DFT (r2SCAN) predicts that Ta$_3$AlC$_2$ MAX phase has a heat capacity C$_v$ at 50 K of 21.6 J/(mol K), a heat capacity C$_v$ at 100 K of 60.0 J/(mol K), a heat capacity C$_v$ at 200 K of 96.0 J/(mol K), a heat capacity C$_v$ at 298 K of 116.4 J/(mol K), a heat capacity C$_v$ at 600 K of 138.6 J/(mol K) and a heat capacity C$_v$ at 1000 K of 145.2 J/(mol K).
r2SCAN+U gives Na$_2$Co(SeO$_4$)$_2$·2H$_2$O in P$\bar{1}$ a heat capacity C$_v$ at 50 K of 61 J/(mol K), a heat capacity C$_v$ at 100 K of 144 J/(mol K), a heat capacity C$_v$ at 200 K of 247 J/(mol K), a heat capacity C$_v$ at 298 K of 306 J/(mol K), a heat capacity C$_v$ at 600 K of 388 J/(mol K) and a heat capacity C$_v$ at 1000 K of 424 J/(mol K).
r2SCAN+U gives MnO(SeO4) in C2/c a heat capacity C$_v$ at 50 K of 14.0 J/(mol K), a heat capacity C$_v$ at 100 K of 45.5 J/(mol K), a heat capacity C$_v$ at 200 K of 94.5 J/(mol K), a heat capacity C$_v$ at 298 K of 123.2 J/(mol K), a heat capacity C$_v$ at 600 K of 156.8 J/(mol K) and a heat capacity C$_v$ at 1000 K of 168.0 J/(mol K).
DFT (r2SCAN) gives Cu$_3$PtO$_6$ in R3 a heat capacity C$_v$ at 50 K of 21 J/(mol K), a heat capacity C$_v$ at 100 K of 70 J/(mol K), a heat capacity C$_v$ at 200 K of 150 J/(mol K), a heat capacity C$_v$ at 298 K of 192 J/(mol K), a heat capacity C$_v$ at 600 K of 233 J/(mol K) and a heat capacity C$_v$ at 1000 K of 243 J/(mol K).
DFT (r2SCAN) predicts that 1H-CaAlSi has a heat capacity C$_v$ at 50 K of 15.9 J/(mol K), a heat capacity C$_v$ at 100 K of 39.0 J/(mol K), a heat capacity C$_v$ at 200 K of 59.4 J/(mol K), a heat capacity C$_v$ at 298 K of 66.9 J/(mol K), a heat capacity C$_v$ at 600 K of 72.6 J/(mol K) and a heat capacity C$_v$ at 1000 K of 74.1 J/(mol K).
r2SCAN+rVV10 gives Ca$_2$SnI$_6$ in P$\bar{3}$1m a heat capacity C$_v$ at 50 K of 135.0 J/(mol K), a heat capacity C$_v$ at 100 K of 189.9 J/(mol K), a heat capacity C$_v$ at 200 K of 214.2 J/(mol K), a heat capacity C$_v$ at 298 K of 219.6 J/(mol K), a heat capacity C$_v$ at 600 K of 223.2 J/(mol K) and a heat capacity C$_v$ at 1000 K of 224.1 J/(mol K).
r2SCAN+U predicts that inverse trirutile Cr$_2$MoO$_6$ has a heat capacity C$_v$ at 50 K of 10.8 J/(mol K), a heat capacity C$_v$ at 100 K of 46.8 J/(mol K), a heat capacity C$_v$ at 200 K of 119.7 J/(mol K), a heat capacity C$_v$ at 298 K of 161.1 J/(mol K), a heat capacity C$_v$ at 600 K of 204.3 J/(mol K) and a heat capacity C$_v$ at 1000 K of 216.9 J/(mol K).
DFT (r2SCAN) predicts that CeOsSi in P4/nmm has a heat capacity C$_v$ at 50 K of 23.7 J/(mol K), a heat capacity C$_v$ at 100 K of 44.7 J/(mol K), a heat capacity C$_v$ at 200 K of 62.7 J/(mol K), a heat capacity C$_v$ at 298 K of 68.7 J/(mol K), a heat capacity C$_v$ at 600 K of 73.2 J/(mol K) and a heat capacity C$_v$ at 1000 K of 74.1 J/(mol K).
DFT (r2SCAN) gives pyrochlore Y$_2$Ti$_2$O$_7$ a heat capacity C$_v$ at 50 K of 36 J/(mol K), a heat capacity C$_v$ at 100 K of 89 J/(mol K), a heat capacity C$_v$ at 200 K of 170 J/(mol K), a heat capacity C$_v$ at 298 K of 213 J/(mol K), a heat capacity C$_v$ at 600 K of 255 J/(mol K) and a heat capacity C$_v$ at 1000 K of 267 J/(mol K).
r2SCAN+rVV10 predicts that Zn(C$_2$NF$_3$)$_2$(AsF$_6$)$_2$ in P2$_1$/c has a heat capacity C$_v$ at 50 K of 140 J/(mol K), a heat capacity C$_v$ at 100 K of 240 J/(mol K), a heat capacity C$_v$ at 200 K of 386 J/(mol K), a heat capacity C$_v$ at 298 K of 475 J/(mol K), a heat capacity C$_v$ at 600 K of 591 J/(mol K) and a heat capacity C$_v$ at 1000 K of 637 J/(mol K).
DFT (r2SCAN) gives RuIrF$_6$ in R$\bar{3}$ a heat capacity C$_v$ at 50 K of 26.4 J/(mol K), a heat capacity C$_v$ at 100 K of 69.6 J/(mol K), a heat capacity C$_v$ at 200 K of 130.4 J/(mol K), a heat capacity C$_v$ at 298 K of 160.0 J/(mol K), a heat capacity C$_v$ at 600 K of 188.0 J/(mol K) and a heat capacity C$_v$ at 1000 K of 195.2 J/(mol K).
r2SCAN+rVV10 gives HfP$_2$O$_6$F$_2$ in P$\bar{3}$m1 a heat capacity C$_v$ at 50 K of 38 J/(mol K), a heat capacity C$_v$ at 100 K of 85 J/(mol K), a heat capacity C$_v$ at 200 K of 145 J/(mol K), a heat capacity C$_v$ at 298 K of 182 J/(mol K), a heat capacity C$_v$ at 600 K of 235 J/(mol K) and a heat capacity C$_v$ at 1000 K of 258 J/(mol K).
DFT (r2SCAN) gives TbNiIn in P$\bar{6}$2m a heat capacity C$_v$ at 50 K of 33.9 J/(mol K), a heat capacity C$_v$ at 100 K of 59.1 J/(mol K), a heat capacity C$_v$ at 200 K of 70.2 J/(mol K), a heat capacity C$_v$ at 298 K of 72.6 J/(mol K), a heat capacity C$_v$ at 600 K of 74.4 J/(mol K) and a heat capacity C$_v$ at 1000 K of 74.7 J/(mol K).
r2SCAN+rVV10 predicts that HgIn$_4$As$_4$Se in R3m has a heat capacity C$_v$ at 50 K of 102 J/(mol K), a heat capacity C$_v$ at 100 K of 176 J/(mol K), a heat capacity C$_v$ at 200 K of 226 J/(mol K), a heat capacity C$_v$ at 298 K of 238 J/(mol K), a heat capacity C$_v$ at 600 K of 247 J/(mol K) and a heat capacity C$_v$ at 1000 K of 248 J/(mol K).
DFT (r2SCAN) predicts that AgPtSbO$_6$ in P$\bar{3}$1c has a heat capacity C$_v$ at 50 K of 29.7 J/(mol K), a heat capacity C$_v$ at 100 K of 71.1 J/(mol K), a heat capacity C$_v$ at 200 K of 134.1 J/(mol K), a heat capacity C$_v$ at 298 K of 170.1 J/(mol K), a heat capacity C$_v$ at 600 K of 207.9 J/(mol K) and a heat capacity C$_v$ at 1000 K of 217.8 J/(mol K).
r2SCAN+rVV10 gives Ge$_2$P$_2$S$_6$ in Pc a heat capacity C$_v$ at 50 K of 62 J/(mol K), a heat capacity C$_v$ at 100 K of 125 J/(mol K), a heat capacity C$_v$ at 200 K of 187 J/(mol K), a heat capacity C$_v$ at 298 K of 214 J/(mol K), a heat capacity C$_v$ at 600 K of 239 J/(mol K) and a heat capacity C$_v$ at 1000 K of 246 J/(mol K).
DFT (r2SCAN) gives La$_2$CuInS$_5$ in Cmc2$_1$ a heat capacity C$_v$ at 50 K of 63.9 J/(mol K), a heat capacity C$_v$ at 100 K of 136.8 J/(mol K), a heat capacity C$_v$ at 200 K of 193.5 J/(mol K), a heat capacity C$_v$ at 298 K of 209.7 J/(mol K), a heat capacity C$_v$ at 600 K of 220.5 J/(mol K) and a heat capacity C$_v$ at 1000 K of 223.2 J/(mol K).
DFT (r2SCAN) predicts that YNbO4 in P2/c has a heat capacity C$_v$ at 50 K of 12.6 J/(mol K), a heat capacity C$_v$ at 100 K of 43.8 J/(mol K), a heat capacity C$_v$ at 200 K of 89.4 J/(mol K), a heat capacity C$_v$ at 298 K of 112.8 J/(mol K), a heat capacity C$_v$ at 600 K of 138.0 J/(mol K) and a heat capacity C$_v$ at 1000 K of 145.2 J/(mol K).
r2SCAN+rVV10 predicts that BaCaZnAs2 in Cmc21 has a heat capacity C$_v$ at 50 K of 46.5 J/(mol K), a heat capacity C$_v$ at 100 K of 90.0 J/(mol K), a heat capacity C$_v$ at 200 K of 114.0 J/(mol K), a heat capacity C$_v$ at 298 K of 119.5 J/(mol K), a heat capacity C$_v$ at 600 K of 123.5 J/(mol K) and a heat capacity C$_v$ at 1000 K of 124.0 J/(mol K).
r2SCAN+U gives Ni$_5$SnO$_4$(BO$_3$)$_2$ in Pnma a heat capacity C$_v$ at 50 K of 29 J/(mol K), a heat capacity C$_v$ at 100 K of 110 J/(mol K), a heat capacity C$_v$ at 200 K of 239 J/(mol K), a heat capacity C$_v$ at 298 K of 311 J/(mol K), a heat capacity C$_v$ at 600 K of 398 J/(mol K) and a heat capacity C$_v$ at 1000 K of 428 J/(mol K).
r2SCAN+rVV10 predicts that Ba4CaSe5 in R-3m has a heat capacity C$_v$ at 50 K of 123 J/(mol K), a heat capacity C$_v$ at 100 K of 203 J/(mol K), a heat capacity C$_v$ at 200 K of 236 J/(mol K), a heat capacity C$_v$ at 298 K of 243 J/(mol K), a heat capacity C$_v$ at 600 K of 248 J/(mol K) and a heat capacity C$_v$ at 1000 K of 249 J/(mol K).
r2SCAN+U predicts that BiCoSbO$_6$ in P4$_2$nm has a heat capacity C$_v$ at 50 K of 23.4 J/(mol K), a heat capacity C$_v$ at 100 K of 70.2 J/(mol K), a heat capacity C$_v$ at 200 K of 135.9 J/(mol K), a heat capacity C$_v$ at 298 K of 171.9 J/(mol K), a heat capacity C$_v$ at 600 K of 207.9 J/(mol K) and a heat capacity C$_v$ at 1000 K of 218.7 J/(mol K).
r2SCAN+U gives FeSb$_2$O$_6$ in P4$_2$/mnm a heat capacity C$_v$ at 50 K of 16.2 J/(mol K), a heat capacity C$_v$ at 100 K of 59.4 J/(mol K), a heat capacity C$_v$ at 200 K of 126.9 J/(mol K), a heat capacity C$_v$ at 298 K of 164.7 J/(mol K), a heat capacity C$_v$ at 600 K of 206.1 J/(mol K) and a heat capacity C$_v$ at 1000 K of 216.9 J/(mol K).
DFT (r2SCAN) predicts that Sr2CuO2Br in R-3m has a heat capacity C$_v$ at 50 K of 48.6 J/(mol K), a heat capacity C$_v$ at 100 K of 85.8 J/(mol K), a heat capacity C$_v$ at 200 K of 118.2 J/(mol K), a heat capacity C$_v$ at 298 K of 132.0 J/(mol K), a heat capacity C$_v$ at 600 K of 144.6 J/(mol K) and a heat capacity C$_v$ at 1000 K of 147.6 J/(mol K).